Simulation summary

TaTiPd4Zn2 (Cmmm) by optPBE-vdW (remark: another spin order may be lower) => total spin moment per formula unit 0.64 μB
orthorhombic LaCu2O4 (Pmmm, No. 47) by r²SCAN+U => total magnetic moment 0.00 μB per formula unit
monoclinic V6O13 (C2/m, No. 12) by r²SCAN+D3 => net magnetic moment 4.00 μB/formula unit
monoclinic CdSb2Se4 (C2/m, No. 12) by r2SCAN meta-GGA => magnetic moment 0.00 μB per formula unit